- tetragonal YCu2Ge2 [I4/mmm]: r2SCAN (remark: metallic, and in good metals electrons carry most of the heat) electronic thermal conductivity by Wiedemann Franz at 300 K 53 W/(m K), bulk over shear modulus 1.80, longitudinal sound speed 5.18 km/s, transverse sound speed 2.93 km/s, mean sound speed 3.25 km/s, Debye temperature 379 K, minimum lattice thermal conductivity 0.94 W/(m K)
- Mn5Co6Al [Cmmm]: r2SCAN resistivity times mean free path along worst axis 18.6 ×10⁻¹⁶ Ω m², spin polarisation of current 99 %